Calculated properties

monoclinic Rh2CuAl5 in Pm by DFT-PBEsol => cell volume (Z = 1) 111.6 Å³
rhombohedral NiCo2CuAl4 in R-3m by PET-OMat-S (machine-learned potential) => conventional cell volume (hexagonal axes, Z = 3) 290.9 Å³, volume per atom 12.12 Å³
monoclinic K2Cd2F2Br3Cl in Pm by DFT-PBEsol => cell volume V (Z = 1) 277.2 Å³
trigonal Cd2ZnTe3 in P3m1 by DFT (LDA) => conventional cell volume (Z = 1) 188.6 Å³
hexagonal SmAgGe in P63mc by DFT-PBE => conventional cell volume 133.8 Å³, number of formula units Z 2
rhombohedral NbB2 in R-3m by DFT-PBEsol => cell volume (hexagonal axes, Z = 3) 93.18 Å³
orthorhombic Hf2ZrRh6Ga3 in Immm by SG4 => unit cell volume 362.6 Å³, number of formula units Z 2
monoclinic SrZrTi2O7 in C2 by revTPSS => unit cell volume (Z = 2) 328.7 Å³, volume per atom 14.94 Å³
monoclinic C8H7PO2 in P21 by SevenNet-0+D3(BJ) (machine-learned potential) (remark: doubtful: it relaxed to a cell whose proportions differ from the given one's by over 8%) => volume of the conventional unit cell 372.1 Å³, number of atoms in the cell 36, volume per atom 10.33 Å³
zinc-blende InP by DFT (r2SCAN) => unit cell volume 205.8 Å³, number of atoms in the cell 8, volume per atom 25.72 Å³
rhombohedral ordered Zr0.25Ti0.75F2 in R3m by r²SCAN+D3(BJ) => cell volume V (hexagonal axes, 36 atoms) 431.2 Å³
Cs2MoCl6 in Fm-3m by DFT-PBEsol => volume of the conventional unit cell 1056 Å³, number of formula units Z 4, volume per atom 29.34 Å³
trigonal W3VMn8 in P3m1 by DFT-PBEsol => volume of the unit cell 142.3 Å³, number of atoms in the cell 12
Sr4W3O13 in P-1 by hybrid DFT (HSE06) => cell volume (80 atoms) 1252 Å³
fluorite-type CrO2 by LDA+U => unit cell volume 100.3 Å³, number of atoms in the cell 12
tetragonal BaSrPbSnO6 in I-4 by DFT-PBE => cell volume (Z = 2) 300.7 Å³